| compound | space group | method | magnetic moment [μB/formula unit] |
|---|---|---|---|
| double perovskite barium indium tantalate | - | r²SCAN | 0.00 |
| tetragonal AgMgLa2 | P4/mmm, no. 123 | r²SCAN | 0.55 |